tetragonal pentaniobium trisilicide in I4/mcm, no. 140; PBEsol; unit-cell volume 506.3 Å³; number of formula units Z 4; volume per atom 15.82 Å³
orthorhombic InCrO3 in Pnma, no. 62; r2SCAN+rVV10 (remark: not the ground state); unit-cell volume (Z = 4) 208.3 Å³
cubic MgIn3O in Pm-3m, no. 221; HSE06; unit-cell volume 112.3 Å³; number of atoms in the cell 5
orthorhombic Mg2Pt4AlGa3 in Fmm2, no. 42; r2SCAN; unit-cell volume 1334 Å³; number of formula units Z 8